Calculated properties

SrBC₂ (space group P2₁/c) by r2SCAN+rVV10, harmonic → edge wavenumber ratio ν_high/ν_low for the first gap in the r2SCAN lattice vibration spectrum (1 in the absence of a gap) 1.04, vibrational zero-point energy at the r²SCAN level 96.7 meV/atom, DFT (r2SCAN) vibrational entropy at T = 298 K 72.4 J/(mol K)
FePt6In (space group P4/mmm) by r2SCAN meta-GGA → energy above the convex hull 0.0 meV/atom, crystal binding energy relative to isolated atoms 5.51 eV/atom, total DOS at the Fermi energy 0.70 per eV per atom, Sommerfeld constant without mass enhancement 13.28 mJ/(mol K²), theoretical density 18.05 g/cc, formation energy with SOC -0.340 eV/atom
Y₃Co₂Pd (space group P4/mmm) by PBEsol+DMFT → electronic specific heat coefficient Cel/T 26.820 mJ/(mol K²)
LaSeCl (space group Pnma) by r2SCAN+rVV10 → vibrational entropy at 50 K 12.6 J/(mol K), vibrational entropy at 100 K 40.5 J/(mol K), vibrational entropy at 200 K 83.1 J/(mol K), vibrational entropy at 298 K 111.0 J/(mol K), vibrational entropy at 600 K 162.0 J/(mol K), vibrational entropy at 1000 K 200.1 J/(mol K)
YbPd2Al3 (space group P6/mmm) by r2SCAN meta-GGA → energy above the convex hull 0.0 meV/atom, crystal binding energy relative to isolated atoms 4.34 eV/atom, total DOS at the Fermi energy 1.04 per eV per atom, Sommerfeld constant without mass enhancement 14.70 mJ/(mol K²), theoretical density 7.34 g/cc, formation energy with SOC -0.850 eV/atom
Mg₂ZnF₆ (space group Pnnm) by r2SCAN meta-GGA → constant-volume heat capacity (Cv, 50 K) 21.6 J/(mol K), constant-volume heat capacity (Cv, 100 K) 74.7 J/(mol K), constant-volume heat capacity (Cv, 200 K) 152.1 J/(mol K), constant-volume heat capacity (Cv, 298 K) 185.4 J/(mol K), constant-volume heat capacity (Cv, 600 K) 213.3 J/(mol K), constant-volume heat capacity (Cv, 1000 K) 220.5 J/(mol K)
Ba₈Bi₃AsSe₂ (space group C2) by r2SCAN, harmonic, at constant volume → CV(298 K) from r2SCAN harmonic phonons 344 J/(mol K)
NiSiAsP2 (space group Cm) by r2SCAN meta-GGA → energy above the convex hull 103 meV/atom, crystal binding energy relative to isolated atoms 4.00 eV/atom, total DOS at the Fermi energy 0.31 per eV per atom, Sommerfeld constant without mass enhancement 3.65 mJ/(mol K²), theoretical density 4.54 g/cc